{"formula": "Ce3Ir2Cu2Si4", "sg": "Immm", "xc": "r²SCAN", "field gradient Vzz (Cu) [×10²¹ V/m²]": 5.74, "quadrupole coupling size (Cu) [MHz]": 30.5, "highest NQR line (Cu) [MHz]": 15.3}
{"formula": "Mg2Ir2Ga", "sg": "Immm", "xc": "r²SCAN", "quadrupole coupling size (Ga) [MHz]": 77.9, "highest NQR line (Ga) [MHz]": 40.9}
{"formula": "BiCuIn4Se8", "sg": "R3m", "xc": "HSE06", "calculated least direct gap [eV]": 0.61, "calculated band gap with spin-orbit coupling [eV]": 0.10, "calculated least direct gap with spin-orbit coupling [eV]": 0.56}
{"formula": "Ca3Pu2MoN6", "sg": "C2/m", "xc": "HSE06", "calculated least direct gap [eV]": 1.09}
{"formula": "amorphous Ta0.4La0.36Hf0.24Ox", "xc": "r2SCAN+rVV10", "remark": "a learned potential made the glass", "density [g/cm³]": 7.696, "Young's modulus [GPa]": 86.388, "mean coordination of the cations": 6.520, "mean bond length [Å]": 2.223, "formation energy [eV/atom]": -3.491}
{"formula": "Cd0.25Mn0.75Se", "sg": "P63mc", "case": "random alloy", "xc": "r2SCAN+rVV10", "density [g/cm³]": 4.82, "volume above Vegard's law [%]": 0.1}
{"formula": "amorphous Ta0.52Al0.48Ox", "xc": "r2SCAN with HSE06's shift", "remark": "a learned potential made the glass", "calculated Tauc gap [eV]": 4.883, "refractive index at 633 nm": 1.919}
{"formula": "AgRh(SO4)2", "sg": "C2/m", "case": "(110) slab, terminated by a half layer of O, with S, a half layer of O and 2 O beneath, from the bulk band edges", "xc": "r²SCAN", "surface ionization energy [eV]": 8.5}
{"formula": "tetrafluoroethylene", "sg": "P21/c", "xc": "HSE06+D3", "shortest distance from C to its first shell of neighbours [Å]": 1.317, "longest distance from C to its first shell of neighbours [Å]": 1.318}
{"formula": "Ti8ON3", "sg": "R-3m", "case": "spin polarization neglected", "xc": "r²SCAN", "energy of formation [eV per atom]": -1.5}
{"formula": "YMg3Ag2", "sg": "P63/mmc", "xc": "r²SCAN", "electrons per atom (filled shells, Y 4d)": 2.5, "band centre from the Fermi level (filled shells, Y 4d) [eV]": -1.55, "electrons per atom (filled shells, Ag 4d)": 9.8, "band centre from the Fermi level (filled shells, Ag 4d) [eV]": -5.22}
{"formula": "Th2CuAuAl6", "sg": "P4mm", "xc": "r²SCAN", "volume [Å³ per atom]": 20}